DFT results

Crystal  Symmetry  System  Functional  Result
wurtzite aluminum nitride  P6₃mc  W_Al center  DD-RSH-CAM  transition level above valence band (0/-1) 5.34 eV; transition level below conduction band (0/-1) 1.13 eV
Ti₆Al₂C  Fm3̄m  -  DFT-r2SCAN  field gradient Vzz (Ti) -7.85 ×10²¹ V/m²; field gradient's asymmetry (Ti) 0.00; quadrupole coupling size (Ti) 46.9 MHz; highest NQR line (Ti) 10.0 MHz; field gradient Vzz (Al) 0.00 ×10²¹ V/m²; field gradient Vzz (C) 0.00 ×10²¹ V/m²
CdZn₄Te₄S  Imm2  -  DFT-HSE06  calculated band gap 2.02 eV
Ca₂LaCu₂GaO₇  P1  -  DFT-r2SCAN  elastic constant (C45) -2.0 GPa; elastic constant (C46) 2.7 GPa; elastic constant (C56) 1.6 GPa
KBiGeS₃  P2₁/m  -  r2SCAN+rVV10  nearest neighbours (Ge–S) 2.30 Å; nearest neighbours (Bi–S) 2.76 Å; nearest neighbours (K–S) 3.21 Å
SrNiSnGe₂  I4mm  -  DFT-r2SCAN  calculated band gap 0.00 eV
CsDyCdSe₃  Cmcm  T/K = 600  r2SCAN+rVV10  median speed (heat carriers along the best direction) 1.2 km/s; median lifetime (heat carriers along the best direction) 4.1 ps
In₃Sn  I4/mmm  119Sn Mössbauer spectrum  DFT-r2SCAN  isomer shift against CaSnO3 or SnO2 (Sn) 2.86 mm/s; quadrupole splitting (Sn) -0.16 mm/s; field gradient Vzz (Sn) 1.90 ×10²¹ V/m²; field gradient's asymmetry (Sn) 0.00
Ra₂CaNpO₆  C2/m  -  r2SCAN+U  energy above hull 0.0 meV/atom; density 8.18 g/cm³
KRhBeH6  P312  -  DFT-r2SCAN  energy above hull 43 meV/atom; cohesive energy 2.91 eV/atom; density 2.78 g/cm³
VPd₇  I4/mmm  (110) plane strained biaxially by +2%  DFT-r2SCAN  energy relative to the unstrained cell 11.84 meV/atom; mean in-plane stress, positive in tension 6.237 GPa
SrCa7Mn5Ti3O22  P1  -  DFT-HSE06  sizes of the largest moments within atomic spheres (Mn) 3.30 μB